Calculated properties

With r²SCAN, we obtain for ScCo6Ge6 (P-62m) an electrons per atom (filled shells, Sc 3d) of 2.0, a band centre from the Fermi level (filled shells, Sc 3d) of -2.98 eV, an electrons per atom (filled shells, Co 3d) of 8.0, a band centre from the Fermi level (filled shells, Co 3d) of -1.93 eV, an electrons per atom (filled shells, Ge 4s) of 1.4 and a band centre from the Fermi level (filled shells, Ge 4s) of -9.39 eV.
Calculations on Mn3Cr2Nb(PO4)6 (P1) with r2SCAN+U yield an electrons per atom (filled shells, P 3p) of 1.1, a band centre from the valence band top (filled shells, P 3p) of -6.62 eV, an electrons per atom (filled shells, O 2p) of 5.0 and a band centre from the valence band top (filled shells, O 2p) of -4.52 eV.
With r2SCAN+rVV10, we obtain for NaTlCl4 (I4_1/a) an electrons per atom (filled shells, Tl 6s) of 1.0, a band centre from the valence band top (filled shells, Tl 6s) of -5.70 eV, an electrons per atom (filled shells, Tl 6p) of 1.3, an electrons per atom (filled shells, Cl 3p) of 5.5 and a band centre from the valence band top (filled shells, Cl 3p) of -1.14 eV.
With r²SCAN, we obtain for Mg8NiIn5 (I-4) an electrons per atom (filled shells, Ni 3d) of 9.2, a band centre from the Fermi level (filled shells, Ni 3d) of -1.62 eV, an electrons per atom (filled shells, In 5s) of 1.6, a band centre from the Fermi level (filled shells, In 5s) of -5.30 eV, an electrons per atom (filled shells, In 5p) of 2.8 and a band centre from the Fermi level (filled shells, In 5p) of -2.59 eV.
With r2SCAN+U, we obtain for ZnFe2AsO4 (C2/c) an electrons per atom (filled shells, Zn 3d) of 9.9, a band centre from the Fermi level (filled shells, Zn 3d) of -7.98 eV, an electrons per atom (filled shells, Fe 3d) of 6.2, a band centre from the Fermi level (filled shells, Fe 3d) of -4.66 eV, an electrons per atom (filled shells, As 4s) of 1.8 and a band centre from the Fermi level (filled shells, As 4s) of -9.69 eV.
With r²SCAN, we obtain for Sc4Pt2CuZn (R-3m) an electrons per atom (filled shells, Sc 3d) of 1.9, a band centre from the Fermi level (filled shells, Sc 3d) of -2.37 eV, an electrons per atom (filled shells, Pt 5d) of 9.0, a band centre from the Fermi level (filled shells, Pt 5d) of -3.88 eV, an electrons per atom (filled shells, Cu 3d) of 9.7 and a band centre from the Fermi level (filled shells, Cu 3d) of -3.21 eV.
Calculations on Tl3Sc(AsO4)2 (P-3m1) with r²SCAN yield an electrons per atom (filled shells, Tl 6s) of 1.9, a band centre from the valence band top (filled shells, Tl 6s) of -2.56 eV, an electrons per atom (filled shells, Tl 6p) of 0.5, a band centre from the valence band top (filled shells, Tl 6p) of -2.75 eV, an electrons per atom (filled shells, Sc 3d) of 1.2 and a band centre from the valence band top (filled shells, Sc 3d) of -3.37 eV.
With r²SCAN, we obtain for Cr2Ni3B6 (Amm2) an electrons per atom (filled shells, Cr 3d) of 5.2, a band centre from the Fermi level (filled shells, Cr 3d) of -2.85 eV, an electrons per atom (filled shells, Ni 3d) of 8.7, a band centre from the Fermi level (filled shells, Ni 3d) of -2.98 eV, an electrons per atom (filled shells, B 2p) of 2.6 and a band centre from the Fermi level (filled shells, B 2p) of -5.92 eV.
Calculations on HfTi2InB (P4/mmm) with r²SCAN yield an electrons per atom (filled shells, Hf 5d) of 3.1, a band centre from the Fermi level (filled shells, Hf 5d) of -2.38 eV, an electrons per atom (filled shells, Ti 3d) of 2.8, a band centre from the Fermi level (filled shells, Ti 3d) of -1.73 eV, an electrons per atom (filled shells, In 5s) of 1.2 and a band centre from the Fermi level (filled shells, In 5s) of -6.15 eV.
With r²SCAN, we obtain for Sc5Sn3 (P6_3/mcm) an electrons per atom (filled shells, Sc 3d) of 1.8, a band centre from the Fermi level (filled shells, Sc 3d) of -1.47 eV, an electrons per atom (filled shells, Sn 5s) of 1.4, a band centre from the Fermi level (filled shells, Sn 5s) of -7.73 eV, an electrons per atom (filled shells, Sn 5p) of 3.4 and a band centre from the Fermi level (filled shells, Sn 5p) of -2.42 eV.
With r2SCAN+rVV10, we obtain for gypsum (CaSO4·2H2O) an electrons per atom (filled shells, H 1s) of 0.3, a band centre from the valence band top (filled shells, H 1s) of -6.24 eV, an electrons per atom (filled shells, S 3p) of 1.2, a band centre from the valence band top (filled shells, S 3p) of -5.71 eV, an electrons per atom (filled shells, O 2p) of 5.0 and a band centre from the valence band top (filled shells, O 2p) of -2.59 eV.
Calculations on Heusler Fe2VSi with r²SCAN yield an electrons per atom (filled shells, Fe 3d) of 7.0, a band centre from the Fermi level (filled shells, Fe 3d) of -2.44 eV, an electrons per atom (filled shells, V 3d) of 3.9, a band centre from the Fermi level (filled shells, V 3d) of -2.89 eV, an electrons per atom (filled shells, Si 3p) of 3.2 and a band centre from the Fermi level (filled shells, Si 3p) of -4.92 eV.
With r2SCAN+U, we obtain for Ba2YV2F11 (P32) an electrons per atom (filled shells, F 2p) of 5.6 and a band centre from the valence band top (filled shells, F 2p) of -6.04 eV.
Calculations on Cs3KCdCl6 (R-3c) with r2SCAN+rVV10 yield an electrons per atom (filled shells, Cs 5p) of 6.0, a band centre from the valence band top (filled shells, Cs 5p) of -5.79 eV, an electrons per atom (filled shells, K 3p) of 6.0, a band centre from the valence band top (filled shells, K 3p) of -11.09 eV, an electrons per atom (filled shells, Cd 4d) of 10 and a band centre from the valence band top (filled shells, Cd 4d) of -6.15 eV.
Calculations on KBr2F11 (I4/mcm) with r²SCAN yield an electrons per atom (filled shells, K 3p) of 6.0, a band centre from the valence band top (filled shells, K 3p) of -10.17 eV, an electrons per atom (filled shells, Br 4p) of 2.1, a band centre from the valence band top (filled shells, Br 4p) of -7.39 eV, an electrons per atom (filled shells, F 2p) of 5.4 and a band centre from the valence band top (filled shells, F 2p) of -2.91 eV.
Calculations on Ba2SrPuO6 (P2_1/c) with r2SCAN+U yield an electrons per atom (filled shells, Ba 5p) of 5.9, a band centre from the valence band top (filled shells, Ba 5p) of -11.47 eV, an electrons per atom (filled shells, Pu 6d) of 1.7, a band centre from the valence band top (filled shells, Pu 6d) of -3.43 eV, an electrons per atom (filled shells, Pu 5f) of 4.7 and a band centre from the valence band top (filled shells, Pu 5f) of -2.08 eV.
With r²SCAN, we obtain for ScIrPtSn (F-43m) an electrons per atom (filled shells, Sn 5s) of 1.3, a band centre from the Fermi level (filled shells, Sn 5s) of -8.94 eV, an electrons per atom (filled shells, Sn 5p) of 2.8 and a band centre from the Fermi level (filled shells, Sn 5p) of -4.65 eV.
Calculations on PbPdPaSe3 (P2_1/m) with r2SCAN+rVV10 yield an electrons per atom (filled shells, Pa 5f) of 1.8, a band centre from the valence band top (filled shells, Pa 5f) of -1.08 eV, an electrons per atom (filled shells, Se 4p) of 4.4 and a band centre from the valence band top (filled shells, Se 4p) of -3.53 eV.
With r²SCAN, we obtain for Mn2Pd6B (P4/mmm) an electrons per atom (filled shells, Mn 3d) of 5.4, a band centre from the Fermi level (filled shells, Mn 3d) of -3.17 eV, an electrons per atom (filled shells, Pd 4d) of 9.3, a band centre from the Fermi level (filled shells, Pd 4d) of -3.04 eV, an electrons per atom (filled shells, B 2p) of 2.4 and a band centre from the Fermi level (filled shells, B 2p) of -5.16 eV.
Calculations on KTl2YF6 (P2_1/c) with r²SCAN yield an electrons per atom (filled shells, Y 4d) of 1.0, a band centre from the valence band top (filled shells, Y 4d) of -2.86 eV, an electrons per atom (filled shells, F 2p) of 5.6 and a band centre from the valence band top (filled shells, F 2p) of -2.11 eV.
Calculations on SrLa3Rh (P6_3/mmc) with r²SCAN yield an electrons per atom (filled shells, La 5d) of 2.2, a band centre from the Fermi level (filled shells, La 5d) of -1.32 eV, an electrons per atom (filled shells, La 4f) of 0.1, a band centre from the Fermi level (filled shells, La 4f) of -1.80 eV, an electrons per atom (filled shells, Rh 4d) of 8.3 and a band centre from the Fermi level (filled shells, Rh 4d) of -3.00 eV.
Calculations on K2PrZr(PO4)3 (P2_13) with r²SCAN yield an electrons per atom (filled shells, P 3p) of 1.0, a band centre from the valence band top (filled shells, P 3p) of -4.70 eV, an electrons per atom (filled shells, O 2p) of 5.0 and a band centre from the valence band top (filled shells, O 2p) of -2.41 eV.
Calculations on Hf2Ir3Si (R-3m) with r²SCAN yield an electrons per atom (filled shells, Hf 5d) of 3.0, a band centre from the Fermi level (filled shells, Hf 5d) of -3.14 eV, an electrons per atom (filled shells, Ir 5d) of 8.0, a band centre from the Fermi level (filled shells, Ir 5d) of -3.64 eV, an electrons per atom (filled shells, Si 3p) of 2.8 and a band centre from the Fermi level (filled shells, Si 3p) of -5.04 eV.
Calculations on CuNiSe4 (P2_1/c) with r²SCAN yield an electrons per atom (filled shells, Cu 3d) of 9.6, a band centre from the Fermi level (filled shells, Cu 3d) of -2.61 eV, an electrons per atom (filled shells, Ni 3d) of 8.6, a band centre from the Fermi level (filled shells, Ni 3d) of -2.72 eV, an electrons per atom (filled shells, Se 4p) of 4.4 and a band centre from the Fermi level (filled shells, Se 4p) of -4.01 eV.
Calculations on BaZn3(BO3)2F2 (P-3) with r²SCAN yield an electrons per atom (filled shells, Ba 5p) of 6.0, a band centre from the valence band top (filled shells, Ba 5p) of -10.45 eV, an electrons per atom (filled shells, Zn 3d) of 9.9, a band centre from the valence band top (filled shells, Zn 3d) of -3.99 eV, an electrons per atom (filled shells, B 2p) of 1.0 and a band centre from the valence band top (filled shells, B 2p) of -4.57 eV.
Calculations on Ce8C4O3 (C2/m) with r²SCAN yield an electrons per atom (filled shells, Ce 5d) of 2.0, a band centre from the Fermi level (filled shells, Ce 5d) of -2.54 eV, an electrons per atom (filled shells, Ce 4f) of 1.0, a band centre from the Fermi level (filled shells, Ce 4f) of -0.69 eV, an electrons per atom (filled shells, C 2p) of 3.0 and a band centre from the Fermi level (filled shells, C 2p) of -1.84 eV.
Calculations on CH4NaO7P2Sm (P2_1/c) with r2SCAN+rVV10 yield an electrons per atom (filled shells, P 3p) of 1.2, a band centre from the valence band top (filled shells, P 3p) of -4.72 eV, an electrons per atom (filled shells, O 2p) of 5.0 and a band centre from the valence band top (filled shells, O 2p) of -2.56 eV.
Calculations on Sr2Cu4Ge3Sb (P-4m2) with r²SCAN yield an electrons per atom (filled shells, Sb 5s) of 1.7, a band centre from the Fermi level (filled shells, Sb 5s) of -9.78 eV, an electrons per atom (filled shells, Sb 5p) of 3.8 and a band centre from the Fermi level (filled shells, Sb 5p) of -3.60 eV.
With r2SCAN+rVV10, we obtain for Nd(NO3)(SO4)·3H2O (P2_1/m) an electrons per atom (filled shells, S 3p) of 1.2, a band centre from the valence band top (filled shells, S 3p) of -5.81 eV, an electrons per atom (filled shells, O 2p) of 4.8 and a band centre from the valence band top (filled shells, O 2p) of -2.96 eV.
Calculations on Sr2WN3 (C2/c) with r²SCAN yield an electrons per atom (filled shells, W 5d) of 3.8, a band centre from the Fermi level (filled shells, W 5d) of -4.90 eV, an electrons per atom (filled shells, N 2p) of 4.4 and a band centre from the Fermi level (filled shells, N 2p) of -3.95 eV.
With r²SCAN, we obtain for MgAs2Se4 (C2/m) an electrons per atom (filled shells, As 4s) of 2.0, a band centre from the valence band top (filled shells, As 4s) of -10.06 eV, an electrons per atom (filled shells, As 4p) of 2.7, an electrons per atom (filled shells, Se 4p) of 4.6 and a band centre from the valence band top (filled shells, Se 4p) of -2.60 eV.
Calculations on Ruddlesden-Popper Nd4Ni3O10 (P2_1/c) with r2SCAN+U yield an electrons per atom (filled shells, Nd 5d) of 1.2, a band centre from the Fermi level (filled shells, Nd 5d) of -3.63 eV, an electrons per atom (filled shells, Ni 3d) of 8.1, a band centre from the Fermi level (filled shells, Ni 3d) of -3.81 eV, an electrons per atom (filled shells, O 2p) of 5.0 and a band centre from the Fermi level (filled shells, O 2p) of -3.22 eV.